- rhombohedral Ga₃O₃(AsO₄) (R3m, #160): r²SCAN unit-cell volume (hexagonal axes, Z = 3) 381.2 Å³, volume per atom 11.55 Å³
- delafossite silver indium oxide (R3̄m, #166): PET-MAD-S 1.6 (machine-learned potential) unit cell volume (hexagonal axes) 176.9 Å³, number of formula units Z 3
- tetragonal NaZn₂GaO₄ (I4̄2m, #121): r²SCAN unit cell volume 195.6 Å³, number of atoms in the cell 16
- α-Sn (Fd-3m): rVV10 conventional cell volume (8 atoms) 300.3 Å³, volume per atom 37.54 Å³
- zinc blende mercury(II) selenide (F4̄3m, #216): r2SCAN+D3(BJ) unit-cell volume 233.5 Å³, number of formula units Z 4
- rhombohedral CuNiF₆ (R3̄, #148): r2SCAN+U unit-cell volume (hexagonal axes) 269.5 Å³, number of formula units Z 3
- β-polonium: r²SCAN (remark: doubtful) volume of the conventional unit cell (hexagonal axes, 3 atoms) 111.2 Å³
- trigonal Fe₃Co₃Ni₄ (P3m1, #156): HSE conventional cell volume 117.6 Å³, number of atoms in the cell 10